First-principles data

compound; space group; system; functional; remark; result
8H-SiC; -; -; r2SCAN meta-GGA; -; "NLO coefficient d_powder 6.14 pm/V; maximum SHG coefficient d for parallel pump and harmonic polarizations 11.2 pm/V; Miller's ratio 0.035 pm/V"
Ba2OSe; P4/nmm; -; r2SCAN+rVV10; -; "electron eff. mass (ab plane) 0.36 m_0; electron mass parallel to the c-axis 1.1 m_0"
Hg5SeTe4; R3m; -; r2SCAN meta-GGA; -; average volume per atom 34.3 Å^3/atom
WPt2Cu intermetallic; P4/mmm; (100) in-plane biaxial strain of +0.75%; GGA-PBEsol; -; "density of electronic states g(E) within roughly 0.2 eV on either side of the Fermi level 0.467 states/eV per atom; ⟨v_F⟩ 5.504 10⁵ m/s; elastic strain energy 2.272 meV atom⁻¹; mean in-plane stress σ_∥ (positive = tensile) 3.402 GPa"
Mg5Te4Se; P3m1; vacancy on the Te sublattice, 1b site (1/3, 2/3, 0.82), under the growth conditions most favorable for the defect; r2SCAN+rVV10 with HSE06 band edges; further charges may be stable; "defect formation energy ΔH_D,q (q = +2, E_F = E_V) -1.50 eV; defect formation energy ΔH_D,q (q = +1, E_F = E_V) 0.12 eV; defect formation energy ΔH_D,q (q = 0, E_F = E_V) 1.66 eV; defect formation energy ΔH_D,q (q = -1, E_F = E_V) 4.46 eV; defect formation energy ΔH_D,q (q = -2, E_F = E_V) 7.32 eV"
tetragonal VNi3(112) on a tetragonal KN3(101) substrate; -; -; r2SCAN+rVV10; -; "shortest film–substrate distance 1.76 Å; interface dipole potential 1.16 eV"
CaCO3; P-1; (001) facet, O termination above CaC; r2SCAN meta-GGA; -; "height of occupied surface states above the valence-band maximum (VBM) 0.23 eV; mean in-plane tensile surface stress 1.0 N/m"
HfTi5Fe6 intermetallic; Cmmm; -; r2SCAN meta-GGA; -; "Hf 5d projected DOS at the Fermi level (states/eV per Hf atom) 0.11; Ti 3d projected DOS at the Fermi level (states/eV per Ti atom) 0.16; Fe 3d projected DOS at the Fermi level (states/eV per Fe atom) 0.11"
BeGa2GeP4; I-42m; -; r2SCAN+rVV10; -; "shear modulus 63 GPa; Young's modulus 154 GPa"
magnesium gallium oxide Mg3Ga2O6; R3m; neutral vacancy on the Ga sublattice (5-fold site), 33-atom supercell; HSE06 hybrid DFT; -; "calculated widest band gap in the vicinity of the Fermi level 2.275 eV; calculated energy of the lowest unoccupied state relative to the highest occupied state 0.000 eV; total spin moment m_s of the cell 3 μB; largest local magnetic moment (spin contribution) 0.738 μB"
ScNi4In; F-43m; -; r2SCAN meta-GGA; -; "small-sphere absorption in water over the 400–700 nm range 18 μm²/μm³; small-sphere absorption in water over the 700–1350 nm range 4.1 μm²/μm³"
Sn(NH3)2F4; P21/c; -; r2SCAN+rVV10; -; "hole effective mass along b 2.3 m_0; hole eff. mass (4° from a) 10 m_0; hole effective mass at 4° from the normal to the ab plane 27 m_0"
titanium chromium aluminum carbide TiCrAlC; P-3m1; -; r2SCAN meta-GGA; -; "Ti 3d projected DOS at the Fermi level (states/eV per Ti atom) 0.45; Cr 3d projected DOS at the Fermi level (states/eV per Cr atom) 0.92; Al 3p projected DOS at the Fermi level (states/eV per Al atom) 0.11; C 2p projected DOS at the Fermi level (states/eV per C atom) 0.069"
Cu3MgCr4O12; Im-3; -; r2SCAN+U; -; enthalpy of formation -1.70 eV atom⁻¹
Hf4AuGeN2; P-6m2; -; r2SCAN meta-GGA; -; enthalpy of formation -1.19 eV atom⁻¹
Ni5S4; I-42m; -; r2SCAN meta-GGA; -; "worst-axis resistivity scaling figure of merit ρ_0 × λ 15.6 ×10⁻¹⁶ Ω m²; spin polarization of the current 0.0 %"
nickel rhodium vanadium oxide Ni8Rh15VO32; Cm; -; r2SCAN+U; the magnetic order is undecided; total magnetic moment per atom 0.11 μB per atom
V5O4(BO3)2; P21212; -; r2SCAN+U; -; K_0 150 GPa
α-Al(111) on an anti-Ruddlesden–Popper Ca4Bi2O(001) substrate; -; -; r2SCAN+rVV10; this method failed a lab check: work of separation; work of separation 0.806 J/m²
V6CrNi; Cmmm; -; r2SCAN meta-GGA; -; "elastic stiffness C11 332 GPa; elastic stiffness C12 129 GPa; elastic stiffness C13 139 GPa; elastic stiffness C22 262 GPa; elastic stiffness C23 195 GPa; elastic stiffness C33 275 GPa"
TaNb5Ru4 intermetallic; C2/m; -; r2SCAN meta-GGA; -; "per-atom electron population of the occupied Ta(5d) states 3.7; Ta 5d-band center vs. E_F (occupied states) -3.26 eV; per-atom electron population of the occupied Nb(4d) states 4.1; Nb 4d-band center vs. E_F (occupied states) -3.07 eV; per-atom electron population of the occupied Ru(4d) states 7.2; Ru 4d-band center vs. E_F (occupied states) -3.50 eV"
rubidium zinc aluminum sulfide RbZn2AlS4; I-42m; -; PET-MAD-S 1.6+D3(BJ) (machine-learned potential); -; wavenumber of the lowest-lying optical phonon at the Brillouin zone centre (negative if imaginary) 68.51 cm^-1
CaPd2P2; I4/mmm; dilute Cu solute; r2SCAN meta-GGA; "it replaces Pd; with a chemical potential of -0.71 eV for the replaced atom"; heat of solution with respect to the pure elemental solute -0.09 eV
zinc gallium aluminum oxide ZnGaAlO4; Imma; interstitial H; r2SCAN with HSE06 band edges; -; "zero-phonon energy for hole capture at a centre of charge -1 3.82 eV; d_FC (hole capture, initial charge state -1) 1.04 eV; mean phonon energy E_ph for capture of a hole by the -1 charge state 71 meV; lower bound on the HR factor for hole capture at charge -1 14.7; classical energy barrier for hole capture by multiphonon emission at charge -1 1.85 eV; luminescence peak if a centre of charge -1 captures a hole radiatively 2.78 eV"
CaZr2TeO8; Cmmm; vacancy on the Zr sublattice; r2SCAN with HSE06 band edges; -; spectral width of the emission at T = 300 K (e⁻ capture, initial q = -1) 0.84 eV
magnesium zinc sulfide MgZnS2; Pna21; -; DSH; -; "calculated widest band gap in the vicinity of the Fermi level 4.778 eV; calculated energy of the lowest unoccupied state relative to the highest occupied state 4.778 eV"
neptunium plutonium fluoride NpPu2F11; Ibam; -; r2SCAN+U; -; "per-atom electron population of the occupied Np(6d) states 1.1; Np 6d-band center vs. E_F (occupied states) -6.32 eV; per-atom electron population of the occupied Np(5f) states 3.5; Np 5f-band center vs. E_F (occupied states) -2.81 eV; per-atom electron population of the occupied Pu(6d) states 1.0; Pu 6d-band center vs. E_F (occupied states) -5.98 eV"
brownmillerite-type Ca2Al2O5(010) on a SiO2(001) [P41212] substrate; -; -; r2SCAN+rVV10; -; shortest film–substrate distance 1.60 Å
itsiite (Ba2CaSi4B2O14); -; -; r2SCAN meta-GGA; -; "F_vib including zero-point energy at 50 K 95 meV atom⁻¹; F_vib including zero-point energy at 100 K 94 meV atom⁻¹; F_vib including zero-point energy at 200 K 86 meV atom⁻¹; F_vib including zero-point energy at 298 K 73 meV atom⁻¹; F_vib including zero-point energy at 600 K 1 meV atom⁻¹; F_vib including zero-point energy at 1000 K -145 meV atom⁻¹"
KMgH3; Pm-3m; (310) surface; r2SCAN meta-GGA; -; γ_surf 0.58 J/m²
zinc indium chromium fluoride ZnIn2CrF6; I4/mmm; -; r2SCAN+U shifted to the HSE06 gap; -; "n_⊥c (λ = 589 nm) 1.95; RI at 589 nm (along c) 1.94"
nickel gold silicide Ni4Au2Si7; C2/m; -; r2SCAN meta-GGA; -; "mean net atomic charge of Ni from Bader analysis -0.81 e; mean net atomic charge of Au from Bader analysis -0.49 e; mean net atomic charge of Si from Bader analysis 0.60 e"